First-principles data

r²SCAN run on Ca₂P₂S₆ in #14 finished: average electron effective mass = 1.70 m0
r2SCAN+rVV10 run on orthophosphoric acid in #14 finished: average electron effective mass = 0.53 m0
r2SCAN+rVV10 run on C₁₂H₁₄N₄O₆ in #2 finished: average electron effective mass = 5.60 m0
r²SCAN run on Ag₂Cl₂F₂Pd in #64 finished: average electron effective mass = 2.10 m0
r2SCAN+U+rVV10 run on F₂H₆MnN₂ in #12 finished: average electron effective mass = 0.52 m0
r2SCAN+rVV10 run on C₆H₁₅N₃O₉ in #4 finished: average electron effective mass = 22.00 m0
r²SCAN run on NaLiCu2Br4 in I222 (remark: doubtful: it relaxed to a cell whose proportions differ from the given one's by over 8%) finished: average electron effective mass = 0.62 m0
r2SCAN+rVV10 run on Sc2H2Br3Cl in P3m1 finished: average electron effective mass = 2.70 m0
r2SCAN+D3(BJ) run on zinc-blende ZnS in F-43m finished: average electron effective mass = 0.20 m0 [experiment: electron mass = 0.34 m_e (cubic)]
GGA-PBEsol run on Ba₂Lu₂O₅ in #46 finished: average electron effective mass = 0.47 m0
TASK run on Ba2HfS2Se2 in I4/mmm (remark: doubtful) finished: average electron effective mass = 0.30 m0
r²SCAN run on Ce₂KN₃ in #194 finished: average electron effective mass = 12.00 m0
r2SCAN+rVV10 run on NaMg2InSe4 in I-42m finished: average electron effective mass = 0.25 m0
r2SCAN+rVV10 run on Br₆CsNaNb in #163 finished: average electron effective mass = 3.90 m0
WC run on Cs₂PbS₄Zn₂ in #12 finished: average electron effective mass = 0.50 m0
r2SCAN+U run on FeMg₂O₃ in #8 finished: average electron effective mass = 1.00 m0